Tl₄BSe₂SCl (No. 8)
functional: r2SCAN
net spin moment: 0.00 Bohr magnetons per atom

Rh-Ti-Sn compound Rh₂TiSn (No. 225)
functional: r2SCAN
remark: the magnetic order is undecided
net spin moment: 0.25 Bohr magnetons per atom

CsAgO (cesium silver oxide) (No. 63)
functional: r2SCAN
net spin moment: 0.00 Bohr magnetons per atom

AgScSe₂ (silver scandium selenide) (No. 160)
functional: r2SCAN
net spin moment: 0.00 Bohr magnetons per atom

TiBeSi (titanium beryllium silicide) (No. 187)
functional: r2SCAN
net spin moment: 0.00 Bohr magnetons per atom

NaYVO₄ (sodium yttrium vanadium oxide) (No. 113)
functional: HSE06
net spin moment: 0.00 Bohr magnetons per atom

Na₂LiNiSbO₅ (No. 2)
functional: r2SCAN+U
remark: the magnetic order is undecided
net spin moment: 0.20 Bohr magnetons per atom

lithium manganese dioxide (No. 59)
functional: r2SCAN
net spin moment: 0.00 Bohr magnetons per atom

TlGaTe2 (I4/mcm)
functional: r2SCAN+rVV10
net spin moment: 0.00 Bohr magnetons per atom

YCu3BeS4 (Pc)
functional: PBE
net spin moment: 0.00 Bohr magnetons per atom

BaRuH₈ (barium ruthenium hydride) (No. 97)
functional: r2SCAN
net spin moment: 0.00 Bohr magnetons per atom

fergusonite terbium orthoniobate
functional: r2SCAN
remark: 4f moments left out
net spin moment: 0.00 Bohr magnetons per atom

ScNi₄Si (scandium nickel silicide) (No. 65)
functional: r2SCAN
net spin moment: 0.00 Bohr magnetons per atom

SrPd3Ga2 (P6/mmm)
functional: r2SCAN
net spin moment: 0.00 Bohr magnetons per atom

Re₃B (rhenium boride) (No. 12)
functional: r2SCAN
net spin moment: 0.00 Bohr magnetons per atom

SrSnN₂ (strontium tin nitride) (No. 122)
functional: r2SCAN+rVV10
net spin moment: 0.00 Bohr magnetons per atom